r2SCAN+rVV10 predicts that monoclinic C11H10N2O3 [P2_1/m] has a unit cell volume of 483.1 Å³ and a number of atoms in the cell of 52.
r2SCAN predicts that tetragonal NbPt6V [P4/mmm] has a conventional cell volume (Z = 1) of 122.9 Å³.
HSE06 gives rhombohedral Al5NP4 [R3m] a unit cell volume (hexagonal axes) of 550.5 Å³ and a number of formula units Z of 3.
r2SCAN gives monoclinic Cd2Pb2Se5Sn [C2/m] a unit cell volume of 528.7 Å³ and a number of formula units Z of 2.
r2SCAN+rVV10 gives hexagonal F6PTl [P6_3/mmc] a unit cell volume (Z = 2) of 228.0 Å³.
mBEEF gives A15 CoV3 a unit-cell volume of 97.84 Å³, a number of atoms in the cell of 8 and a volume per atom of 12.23 Å³.
r2SCAN predicts that In4GeBi2S [I-42m] has a unit cell volume (Z = 2) of 528.0 Å³ and a volume per atom of 33.00 Å³.
PBE gives orthorhombic AuInSr [Pnma] a unit-cell volume (Z = 4) of 324.6 Å³ and a volume per atom of 27.05 Å³.
r2SCAN predicts that ferroelectric LiO3Ta [R3c] has a cell volume V (hexagonal axes) of 315.4 Å³ and a number of atoms in the cell of 30.
r2SCAN predicts that In2Ga3As4Sb [R3m] has a volume of the conventional unit cell (hexagonal axes) of 788.7 Å³ and a number of formula units Z of 3.
PBEsol predicts that In4NPAs2 [P-4m2] has a cell volume of 190.1 Å³ and a number of formula units Z of 1.
SevenNet-l3i5 (machine-learned potential) predicts that Mg2CdZnO4 [Pm] has a cell volume V of 107.3 Å³ and a number of formula units Z of 1.
r2SCAN gives orthorhombic Au2Ca3Ga9 [Immm] a cell volume of 535.6 Å³ and a number of atoms in the cell of 28.
r2SCAN+rVV10 gives monoclinic Ca3O12Ti4Y [Pm] a conventional cell volume (20 atoms) of 222.4 Å³.
PBEsol gives cubic CNb a conventional cell volume (Z = 4) of 88.85 Å³ and a volume per atom of 11.11 Å³.
r2SCAN+rVV10 gives monoclinic Cl8In2Sn3 [C2/m] a conventional cell volume of 809.9 Å³ and a number of atoms in the cell of 26.
r2SCAN+rVV10 predicts that triclinic C10H8Cl2N2S2Si [P-1] has a volume of the conventional unit cell of 616.5 Å³ and a number of atoms in the cell of 50.
vdW-DF-cx predicts that orthorhombic Cl4Cs2Cu [Pnma] has a cell volume (28 atoms) of 892.9 Å³.
SevenNet-l3i5 (machine-learned potential) predicts that cubic As3In4N [P-43m] has a unit-cell volume (8 atoms) of 200.5 Å³.
r2SCAN gives Cd2PI [I-42d] a cell volume (16 atoms) of 515.8 Å³.
ωB97X gives tetragonal Ag2S4TiZn [I-4] a volume of the conventional unit cell (Z = 2) of 361.0 Å³.
HSE06 predicts that rhombohedral BGa2InSb4 [R3m] has a cell volume (hexagonal axes, 24 atoms) of 661.0 Å³ and a volume per atom of 27.54 Å³.
r2SCAN predicts that monoclinic Al5S6 [C2/m] has a volume of the conventional unit cell (22 atoms) of 381.0 Å³.
r2SCAN gives Sr2CeO4 [Pbca] a volume of the conventional unit cell (28 atoms) of 482.2 Å³.